DFT results

## stannite-type CuZn2InS4 (102) surface
r2SCAN meta-GGA results
adsorption energy of whole H2 in r2SCAN: -0.07 eV